## triclinic MnCu₂S₃O₉ [P1̄, No. 2]
PBE+U results
cell volume V: 462.0 Å³
number of atoms in the cell: 30

## monoclinic WNbS₂Te₂ [Cm, No. 8]
rVV10 results
cell volume V (12 atoms): 279.2 Å³

## rhombohedral Na₂MnSnI₆ [R3, No. 146]
DFT-HSE06 results
cell volume V (hexagonal axes): 1134 Å³
number of formula units Z: 3

## monoclinic ordered Sn₀.₆Si₀.₄ [Cm, No. 8]
DFT-PBEsol results
cell volume V: 564.4 Å³
number of atoms in the cell: 20